Simulation summary

SevenNet-0 (machine-learned potential) gives CdZn3O4 (Cm) a unit cell volume of 430.7 Å³, a number of atoms in the cell of 32 and a volume per atom of 13.46 Å³.
PET-OMAD-S (machine-learned potential) gives Ga2AlTe4 (I-42m) a unit cell volume of 435.5 Å³ and a number of atoms in the cell of 14.
r2SCAN meta-GGA gives bcc radium a unit cell volume of 145.3 Å³ and a number of atoms in the cell of 2.
r2SCAN+rVV10 gives KHoS2 (P63/mmc) a unit cell volume (8 atoms) of 201.2 Å³.
r2SCAN meta-GGA gives Ca2PdO4 (Cmmm) a unit cell volume of 199.8 Å³ and a number of formula units Z of 2.
PET-OMat-S (machine-learned potential) predicts that BaCa2Bi2 (P-3m1) has a unit cell volume of 208.2 Å³ and a number of formula units Z of 1.
r2SCAN meta-GGA predicts that Ta2VSiC4 (P3m1) has a unit cell volume (8 atoms) of 100.3 Å³ and a volume per atom of 12.54 Å³.
DFT-LDA gives NaBiTe2 (R-3m) a unit cell volume (hexagonal axes) of 369.0 Å³ and a number of atoms in the cell of 12.
r2SCAN meta-GGA predicts that MgSnO3 (Cmcm) has a unit cell volume (Z = 4) of 216.3 Å³.
r2SCAN meta-GGA gives Ta3Be2AlC (Fd-3m) a unit cell volume (112 atoms) of 1477 Å³.
HSEsol predicts that ZrHfTiO (Immm) has a unit cell volume (16 atoms) of 249.6 Å³.
r2SCAN+rVV10 predicts that CoScTe (F-43m) has a unit cell volume (12 atoms) of 215.9 Å³.
DFT (PBEsol) predicts that Hf2O (P-3m1) has a unit cell volume (3 atoms) of 44.77 Å³.
DFT (PBEsol) gives Fe2Au6Ag (C2/m) a unit cell volume (18 atoms) of 286.8 Å³.
r2SCAN+SOC predicts that AlLaSn (P63/mmc) has a unit cell volume of 161.1 Å³ and a number of formula units Z of 2.
PET-MAD-S 1.6 (machine-learned potential) predicts that CuInTe2 (copper indium telluride) (I-42d) has a unit cell volume of 484.5 Å³ and a number of formula units Z of 4.
r2SCAN meta-GGA predicts that LiCaSbS (P4/nmm) has a unit cell volume of 177.4 Å³ and a number of atoms in the cell of 8.
r2SCAN+rVV10 gives K2YbH2F2 (I4/mmm) a unit cell volume of 273.0 Å³, a number of formula units Z of 2 and a volume per atom of 19.50 Å³.
r2SCAN+rVV10 predicts that Li3Ag2Al3Se6Br2 (I-43m) has a unit cell volume (Z = 4) of 1542 Å³.
PET-OMAD-S (machine-learned potential) predicts that TiTa2NbC4 (R3m) has a unit cell volume (hexagonal axes, 24 atoms) of 257.1 Å³.
r2SCAN meta-GGA gives γ-Y2Si2O7 (P21/c) a unit cell volume (22 atoms) of 283.8 Å³.
rSCAN predicts that Nb4WC2N3 (P-6m2) has a unit cell volume of 110.1 Å³ and a number of formula units Z of 1.
HSE06+D3 predicts that LaBiOSe2 (R-3m) has a unit cell volume (hexagonal axes, Z = 6) of 709.2 Å³.
r2SCAN meta-GGA predicts that cubic ruthenium ditelluride has a unit cell volume of 267.4 Å³ and a number of formula units Z of 4.